Calculated properties

crystal, symmetry, case, theory, remark, formation energy E_f [eV]
ordered ScTe0.25Se0.75, Pmmm, "neutral point defect Se_{Te}, 32-atom host supercell, chemical potentials taken from the elemental phases", OFR2, doubtful: it includes the strain energy of another functional's geometry, -1.05
Pd2PtTe6, P-3m1, "neutral point defect v_{Pt}, 36-atom host supercell, chemical potentials taken from the elemental phases", r2SCAN meta-GGA, -, 1.93
Ru2IrSi3, P4/mmm, "neutral Ir vacancy, 24-atom cell, from the pure elements", r2SCAN meta-GGA, -, 0.24
ordered Ga0.75Al0.25N, P-43m, "neutral point defect v_{Al}, Al-rich chemical potentials", r2SCAN meta-GGA, -, 9.38
BIr2NiSc, P4/mmm, "neutral point defect v_{B}, 30-atom host supercell, chemical potentials taken from the elemental phases", GGA-PBEsol, -, 0.47
CaCu6Mg6, P6/mmm, "neutral point defect Ca_{Mg} (12-fold site), 39-atom host supercell, chemical potentials taken from the elemental phases", MACE-MPA-0 (machine-learned potential), -, 1.18
Al3Pt2Y, P-3m1, "neutral point defect N_{i}, 54-atom host supercell, chemical potentials taken from the elemental phases", GGA-PBEsol, -, -1.30
Al5Co3Ru2, P4/mmm, "neutral point defect Ru_{Co} (14-fold site), 40-atom host supercell, chemical potentials taken from the elemental phases", GGA-PBEsol, -, -0.11
Hf6C4As, Cmcm, "neutral As vacancy, As-rich", r2SCAN meta-GGA, -, 3.56
TiSn4O10, P-1, "neutral Ti vacancy, Ti-rich", r2SCAN meta-GGA, -, 16.23
ordered Hg0.75Zn0.25Se0.5Te0.5, Pm, "neutral point defect v_{Hg} (site 1 of 3), 32-atom host supercell, chemical potentials taken from the elemental phases", r2SCAN meta-GGA, -, 1.15
Ge3La4, I-43d, "neutral point defect v_{Ge}, supercell of 28 atoms, under germanium-rich conditions", SevenNet-0 (machine-learned potential), -, 2.10
ScRuGa, P-62m, "neutral Ga-on-Sc antisite, 27-atom cell, from the pure elements", r2SCAN meta-GGA, -, 1.80
NbPd2, Immm, "neutral point defect v_{Nb}, Nb-rich chemical potentials", r2SCAN meta-GGA, -, 2.77
GeIn3O6, Cmc2_1, "neutral point defect Ge_{In} (5-fold site), 40-atom host supercell, chemical potentials taken from the elemental phases", r2SCAN meta-GGA, -, 0.82
Al3As3Ga4P4, Imm2, "neutral point defect v_{Ga} (site 3 of 4), 28-atom host supercell, chemical potentials taken from the elemental phases", r²SCAN+rVV10, doubtful: it includes the strain energy of another functional's geometry, 4.29